{"compound": "orthorhombic Ag3ICl2", "space_group": "No. 63", "system": "ion: Ag, by: vacancy, directions: 1", "method": "r²SCAN+rVV10 (on a learned potential's structures, which DFT didn't relax again where its forces were small, with any size correction from that potential's own relaxations)", "Ag migration energy E_m (vacancy mechanism) [eV]": 0.03}